First-principles data

At the r2SCAN level, NiGa2S4 (C2) (at 300 K) shows a κL along a in a single 100 nm grain of 2.4 W/(m K), a lattice thermal conductivity along the b axis within a single 100 nm grain of 2.6 W/(m K) and a lattice contribution to the thermal conductivity along c within one grain of size 100 nm of 3.2 W/(m K).

According to r2SCAN, Sr6GaN5 (P63/mcm) (at a temperature of 300 K) has a κL along a in a single 100 nm grain of 2.3 W/(m K), a lattice thermal conductivity along the b axis within a single 100 nm grain of 2.3 W/(m K) and a lattice contribution to the thermal conductivity along c within one grain of size 100 nm of 2.8 W/(m K).

According to r²SCAN+rVV10, Ca2InAlSe5 (Cmc21) (at a temperature of 300 K) has a κL along a in a single 100 nm grain of 1.6 W/(m K), a lattice thermal conductivity along the b axis within a single 100 nm grain of 0.48 W/(m K) and a lattice contribution to the thermal conductivity along c within one grain of size 100 nm of 0.61 W/(m K).

At the r²SCAN+U level, Ca2Fe2O7 (Imma) (at a temperature of 300 K) shows a κL along a in a single 100 nm grain of 2.9 W/(m K), a lattice thermal conductivity along the b axis within a single 100 nm grain of 2.7 W/(m K) and a lattice contribution to the thermal conductivity along c within one grain of size 100 nm of 2.0 W/(m K).

At the r²SCAN+rVV10 level, Ba2MgZrS5 (Cmc21) (at a temperature of 300 K) shows a κL along a in a single 100 nm grain of 2.1 W/(m K), a lattice thermal conductivity along the b axis within a single 100 nm grain of 0.71 W/(m K) and a lattice contribution to the thermal conductivity along c within one grain of size 100 nm of 0.75 W/(m K).

According to r²SCAN+U, Sr2CoRuO6 (C2/m) (at a temperature of 300 K) has a κL along a in a single 100 nm grain of 3.1 W/(m K), a lattice thermal conductivity along the b axis within a single 100 nm grain of 3.6 W/(m K) and a lattice contribution to the thermal conductivity along c within one grain of size 100 nm of 3.7 W/(m K).

At the r²SCAN+U level, SrMnP2O7 (strontium manganese pyrophosphate) (P21/c) (at a temperature of 300 K) shows a κL along a in a single 100 nm grain of 2.0 W/(m K), a lattice thermal conductivity along the b axis within a single 100 nm grain of 1.8 W/(m K) and a lattice contribution to the thermal conductivity along c within one grain of size 100 nm of 1.4 W/(m K).

According to r2SCAN, CuZnPtO4 (Imma) (at 300 K) has a κL along a in a single 100 nm grain of 10 W/(m K), a lattice thermal conductivity along the b axis within a single 100 nm grain of 19 W/(m K) and a lattice contribution to the thermal conductivity along c within one grain of size 100 nm of 7.7 W/(m K).

At the r2SCAN level, SrHg2O2Cl2 (P21/c) (at a temperature of 600 K) shows a κL along a in a single 100 nm grain of 0.63 W/(m K), a lattice thermal conductivity along the b axis within a single 100 nm grain of 0.59 W/(m K) and a lattice contribution to the thermal conductivity along c within one grain of size 100 nm of 0.56 W/(m K).

At the r2SCAN level, Zn2SnGeN4 (I-4) (at a temperature of 300 K) shows a κL along a in a single 100 nm grain of 15 W/(m K), a lattice thermal conductivity along the b axis within a single 100 nm grain of 15 W/(m K) and a lattice contribution to the thermal conductivity along c within one grain of size 100 nm of 14 W/(m K).

According to r2SCAN, EuBi2O4Br (P4/mmm) (at 300 K) has a κL along a in a single 100 nm grain of 7.5 W/(m K), a lattice thermal conductivity along the b axis within a single 100 nm grain of 7.5 W/(m K) and a lattice contribution to the thermal conductivity along c within one grain of size 100 nm of 0.87 W/(m K).

According to r²SCAN+rVV10, Cs4ZrO4 (P21/c) (at 300 K) has a κL along a in a single 100 nm grain of 0.52 W/(m K), a lattice thermal conductivity along the b axis within a single 100 nm grain of 0.53 W/(m K) and a lattice contribution to the thermal conductivity along c within one grain of size 100 nm of 0.60 W/(m K).

According to r2SCAN, RhF4 (rhodium tetrafluoride) (Fdd2) (at a temperature of 600 K) has a κL along a in a single 100 nm grain of 2.0 W/(m K), a lattice thermal conductivity along the b axis within a single 100 nm grain of 2.5 W/(m K) and a lattice contribution to the thermal conductivity along c within one grain of size 100 nm of 1.2 W/(m K).

At the r²SCAN+U level, KNiAsO4 (R-3) (at a temperature of 300 K) shows a κL along a in a single 100 nm grain of 3.7 W/(m K), a lattice thermal conductivity along the b axis within a single 100 nm grain of 3.7 W/(m K) and a lattice contribution to the thermal conductivity along c within one grain of size 100 nm of 1.6 W/(m K).

According to r2SCAN, LaZn2PN4 (I-42m) (at 300 K) has a κL along a in a single 100 nm grain of 5.3 W/(m K), a lattice thermal conductivity along the b axis within a single 100 nm grain of 5.3 W/(m K) and a lattice contribution to the thermal conductivity along c within one grain of size 100 nm of 3.8 W/(m K).

At the r²SCAN+rVV10 level, CrSiSe3 (R-3) (at 600 K) shows a κL along a in a single 100 nm grain of 7.4 W/(m K), a lattice thermal conductivity along the b axis within a single 100 nm grain of 7.4 W/(m K) and a lattice contribution to the thermal conductivity along c within one grain of size 100 nm of 0.62 W/(m K).

According to r²SCAN+U, Ba3MnSn2O9 (P-3m1) (at a temperature of 600 K) has a κL along a in a single 100 nm grain of 2.8 W/(m K), a lattice thermal conductivity along the b axis within a single 100 nm grain of 2.8 W/(m K) and a lattice contribution to the thermal conductivity along c within one grain of size 100 nm of 2.7 W/(m K).

At the r2SCAN level, BaSrV4N8 (P-31m) (at a temperature of 600 K) shows a κL along a in a single 100 nm grain of 3.1 W/(m K), a lattice thermal conductivity along the b axis within a single 100 nm grain of 3.1 W/(m K) and a lattice contribution to the thermal conductivity along c within one grain of size 100 nm of 1.2 W/(m K).

According to r²SCAN+rVV10, CrPSeS3 (C2/m) (at a temperature of 600 K) has a κL along a in a single 100 nm grain of 4.2 W/(m K), a lattice thermal conductivity along the b axis within a single 100 nm grain of 3.2 W/(m K) and a lattice contribution to the thermal conductivity along c within one grain of size 100 nm of 0.53 W/(m K).

At the r2SCAN level, Er2O2Se (erbium oxyselenide) (P-3m1) (at a temperature of 600 K) shows a κL along a in a single 100 nm grain of 6.2 W/(m K), a lattice thermal conductivity along the b axis within a single 100 nm grain of 6.2 W/(m K) and a lattice contribution to the thermal conductivity along c within one grain of size 100 nm of 3.6 W/(m K).

According to r²SCAN+rVV10, Sr2MgSbAs (Cmc21) (at 300 K) has a κL along a in a single 100 nm grain of 2.7 W/(m K), a lattice thermal conductivity along the b axis within a single 100 nm grain of 1.2 W/(m K) and a lattice contribution to the thermal conductivity along c within one grain of size 100 nm of 1.9 W/(m K).

According to r2SCAN, CuAlTeS (Cc) (at a temperature of 300 K) has a κL along a in a single 100 nm grain of 2.7 W/(m K), a lattice thermal conductivity along the b axis within a single 100 nm grain of 2.5 W/(m K) and a lattice contribution to the thermal conductivity along c within one grain of size 100 nm of 2.9 W/(m K).

According to r²SCAN+rVV10, Cs2La2CeS6 (C2/m) (at 300 K) has a κL along a in a single 100 nm grain of 2.2 W/(m K), a lattice thermal conductivity along the b axis within a single 100 nm grain of 2.0 W/(m K) and a lattice contribution to the thermal conductivity along c within one grain of size 100 nm of 1.1 W/(m K).

At the r2SCAN level, HoBi2O4Cl (P4/mmm) (at a temperature of 600 K) shows a κL along a in a single 100 nm grain of 3.9 W/(m K), a lattice thermal conductivity along the b axis within a single 100 nm grain of 3.9 W/(m K) and a lattice contribution to the thermal conductivity along c within one grain of size 100 nm of 0.59 W/(m K).

According to r²SCAN+U, YMn2O5 (Pbam) (at a temperature of 300 K) has a κL along a in a single 100 nm grain of 4.4 W/(m K), a lattice thermal conductivity along the b axis within a single 100 nm grain of 6.5 W/(m K) and a lattice contribution to the thermal conductivity along c within one grain of size 100 nm of 8.1 W/(m K).

At the r2SCAN level, CdZnSi2As4 (I-4) (at a temperature of 600 K) shows a κL along a in a single 100 nm grain of 2.8 W/(m K), a lattice thermal conductivity along the b axis within a single 100 nm grain of 2.8 W/(m K) and a lattice contribution to the thermal conductivity along c within one grain of size 100 nm of 2.1 W/(m K).

According to r²SCAN+rVV10, CuGaSnSe4 (I-4) (at 600 K) has a κL along a in a single 100 nm grain of 1.6 W/(m K), a lattice thermal conductivity along the b axis within a single 100 nm grain of 1.6 W/(m K) and a lattice contribution to the thermal conductivity along c within one grain of size 100 nm of 1.8 W/(m K).

According to r2SCAN, La2W2O9 (P-1) (at 300 K) has a κL along a in a single 100 nm grain of 1.7 W/(m K), a lattice thermal conductivity along the b axis within a single 100 nm grain of 1.4 W/(m K) and a lattice contribution to the thermal conductivity along c within one grain of size 100 nm of 1.6 W/(m K).

At the r2SCAN level, LiSrP (P63/mmc) (at 300 K) shows a κL along a in a single 100 nm grain of 2.5 W/(m K), a lattice thermal conductivity along the b axis within a single 100 nm grain of 2.5 W/(m K) and a lattice contribution to the thermal conductivity along c within one grain of size 100 nm of 2.5 W/(m K).

At the r2SCAN level, Ba3Y2Cu2PtO10 (C2/m) (at a temperature of 300 K) shows a κL along a in a single 100 nm grain of 2.6 W/(m K), a lattice thermal conductivity along the b axis within a single 100 nm grain of 3.0 W/(m K) and a lattice contribution to the thermal conductivity along c within one grain of size 100 nm of 2.7 W/(m K).

At the r2SCAN level, Mn2VS4 (P-1) (at a temperature of 600 K) (remark: metallic, and in good metals electrons carry most of the heat; the lattice part leaves out scattering by electrons, so may be too high) shows a κL along a in a single 100 nm grain of 2.3 W/(m K), a lattice thermal conductivity along the b axis within a single 100 nm grain of 2.4 W/(m K) and a lattice contribution to the thermal conductivity along c within one grain of size 100 nm of 2.5 W/(m K).

At the r2SCAN level, YRhO3 (Pnma) (at a temperature of 600 K) shows a κL along a in a single 100 nm grain of 2.9 W/(m K), a lattice thermal conductivity along the b axis within a single 100 nm grain of 2.2 W/(m K) and a lattice contribution to the thermal conductivity along c within one grain of size 100 nm of 1.9 W/(m K).